| Crystal | Space group | Functional | Remark | Energy given off in reacting with ice [eV per molecule] |
|---|---|---|---|---|
| rhombohedral UNSe | No. 166 | DFT (r2SCAN) | the crystal is unstable | 1.05 |